Calculated properties

| Compound | Space group | Functional | Result |
|---|---|---|---|
| IrAsTe | P2_1/c, No. 14 | r2SCAN | unit cell volume (Z = 4) 248.1 Å³ |
| TiTa2Fe3 | P4/mmm | LDA | unit cell volume (Z = 1) 78.02 Å³ |
| Ti4C3N | Pm-3m, No. 221 | PBE+D2 | unit cell volume (Z = 1) 79.52 Å³ |
| lead titanium oxide PbTiO3 | Imma, No. 74 | PBEsol+U | unit cell volume (20 atoms) 263.7 Å³; volume per atom 13.18 Å³ |
| InBAlN3 | P2_1, No. 4 | PBE | unit cell volume 122.9 Å³; number of atoms in the cell 12 |
| Ag8SeF6 | R-3, No. 148 | r2SCAN | unit cell volume (hexagonal axes) 699.2 Å³; number of formula units Z 3 |
| tantalum niobium nitride TaNbN2 | I-42m, No. 121 | PBEsol | unit cell volume 335.7 Å³; number of formula units Z 8 |
| Sr2Pd3Ge4Si | P-4m2, No. 115 | r2SCAN | unit cell volume (Z = 1) 197.8 Å³; volume per atom 19.78 Å³ |
| InAlN2 | Cm | r2SCAN | unit cell volume 205.2 Å³; number of atoms in the cell 16 |
| lutetium palladium phosphide LuPdP | Amm2, No. 38 | r2SCAN | unit cell volume (6 atoms) 108.0 Å³ |
| CaSc2TiO6 | Imm2 | PBEsol | unit cell volume (Z = 2) 240.6 Å³ |
| copper plutonium oxide Cu2PuO4 | I4_1/a, No. 88 | r²SCAN+U | unit cell volume (28 atoms) 315.3 Å³; volume per atom 11.26 Å³ |